Computed values

* Ag2GeSeS2 in Cmc21, holes: r²SCAN + SOC (remark: The undoped crystal's own electrons and holes change the coefficient by 10 μV/K or more up to 10¹⁹ per cm³ at 900 K, and the second set's often at heavier doping and lower temperature too. Those values hang on the gap, and on giving electrons and holes the same relaxation time. r2SCAN usually makes a gap too narrow. HSE06 gives these bands a gap of 1.45 eV) Seebeck coefficient at 600 K and a carrier concentration of 1e+18 cm⁻³ 674 μV/K, Seebeck coefficient at 600 K and a carrier concentration of 1e+19 cm⁻³ 479 μV/K, Seebeck coefficient at 600 K and a carrier concentration of 1e+20 cm⁻³ 286 μV/K, Seebeck coefficient at 600 K and a carrier concentration of 1e+21 cm⁻³ 122 μV/K